Simulation summary

Within r2SCAN, La2CdSnO6 (P21/c) is found to have a unit cell volume (20 atoms) of 283.8 Å³ and a volume per atom of 14.19 Å³. Within r2SCAN, AlTa11N12 (R32, #155) is found to have a unit cell volume (hexagonal axes) of 768.2 Å³ and a number of atoms in the cell of 72. Within r2SCAN+SOC, BaRh2GeAs (I4mm, #107) is found to have a volume of the unit cell of 216.3 Å³, a number of atoms in the cell of 10 and a volume per atom of 21.63 Å³. Within PET-OMat-S (machine-learned potential), MgCd2InPd6Si2 (R3m, #160) is found to have a volume of the conventional unit cell (hexagonal axes) of 605.2 Å³ and a number of formula units Z of 3. Li4Pd3Pt (P-6m2, #187) was studied in r2SCAN, where its unit cell volume (8 atoms) equals 109.3 Å³ and its volume per atom equals 13.66 Å³. Within PBE, chalcopyrite CuGaS2 is found to have a cell volume V (16 atoms) of 307.0 Å³. Cd3In2Al (Cmmm, #65) was studied in PBEsol, where its volume of the unit cell (Z = 2) equals 270.9 Å³. Within r2SCAN+rVV10, YTaF8 (P21, #4) is found to have a volume of the unit cell (20 atoms) of 257.0 Å³. Within r2SCAN, NaAg2Mg2Ga3S8 (P2, #3) is found to have a unit cell volume of 356.0 Å³ and a number of formula units Z of 1. MnNi (Amm2) was studied in vdW-DF-C09, where its unit cell volume equals 42.58 Å³, its number of formula units Z equals 2 and its volume per atom equals 10.64 Å³. Within PBEsol, Mo2Rh4CoNi (Ima2, #46) is found to have a unit-cell volume (Z = 4) of 417.9 Å³ and a volume per atom of 13.06 Å³. MgMnSTe (P4/mmm, #123) was studied in MS-B86bl (remark: not the ground state), where its cell volume equals 87.75 Å³ and its number of formula units Z equals 1. CuPt-ordered Ga2PAs (R3m) was studied in PBEsol, where its conventional cell volume (hexagonal axes) equals 261.5 Å³ and its number of atoms in the cell equals 12. Within MS2, LiBaAs (P-6m2, #187) is found to have a volume of the conventional unit cell of 80.87 Å³, a number of formula units Z of 1 and a volume per atom of 26.96 Å³. SrAcAlO4 (I4mm, #107) was studied in PBEsol, where its unit cell volume equals 183.3 Å³ and its number of formula units Z equals 2. Within r2SCAN0, LiCa7Mg16F48 (P2, #3) is found to have a volume of the unit cell of 916.6 Å³ and a number of formula units Z of 1. Within PBEsol, Al3B2Sb5 (R3m, #160) is found to have a unit-cell volume (hexagonal axes) of 736.6 Å³ and a number of atoms in the cell of 30. LiSnF5 (C2/c, #15) was studied in r2SCAN, where its unit cell volume equals 397.9 Å³ and its number of formula units Z equals 4. Within rVV10, NiCoSi (Pnma, #62) is found to have a volume of the unit cell of 131.6 Å³ and a number of formula units Z of 4. Within r2SCAN, alpha-Zr5Si4 is found to have a volume of the unit cell of 666.0 Å³ and a number of formula units Z of 4. Cs8Sb2Po (Immm) was studied in r2SCAN+rVV10, where its volume of the conventional unit cell (22 atoms) equals 1112 Å³. Within r2SCAN+U+rVV10, Cr3Si4O12 (C2, #5) is found to have a unit-cell volume of 410.4 Å³ and a number of formula units Z of 2. La3PdPt3 (Imm2) was studied in r2SCAN, where its unit cell volume (14 atoms) equals 341.2 Å³. Li2Ba2PAs (P-6m2) was studied in LDA, where its volume of the conventional unit cell equals 149.6 Å³, its number of formula units Z equals 1 and its volume per atom equals 24.94 Å³. Within PET-MAD-S 1.6 (machine-learned potential), AlBP2 (P3m1, #156) is found to have a conventional cell volume (4 atoms) of 63.78 Å³ and a volume per atom of 15.95 Å³. Within PBE, NaLaHfTiO6 (F-43m, #216) is found to have a cell volume V (Z = 4) of 512.5 Å³. Within r2SCAN+U, KCoMn2O6 (C2/m) is found to have a volume of the conventional unit cell (Z = 4) of 446.4 Å³ and a volume per atom of 11.16 Å³. AgPd7 (C2/m, #12) was studied in r2SCAN, where its cell volume V (Z = 2) equals 243.3 Å³ and its volume per atom equals 15.20 Å³. tetragonal BiOCl was studied in MACE-MPA-0+D3(BJ) (machine-learned potential), where its conventional cell volume equals 111.5 Å³, its number of atoms in the cell equals 6 and its volume per atom equals 18.58 Å³. AgSe (Cccm, #66) was studied in LDA, where its volume of the conventional unit cell equals 192.0 Å³, its number of formula units Z equals 4 and its volume per atom equals 24.00 Å³. HgCd2SeTe2 (I-4m2, #119) was studied in Stillinger-Weber (force field), where its cell volume equals 380.3 Å³ and its number of formula units Z equals 2. SnHf3Ge4 (P-43m, #215) was studied in r2SCAN, where its unit cell volume equals 228.6 Å³ and its number of atoms in the cell equals 8.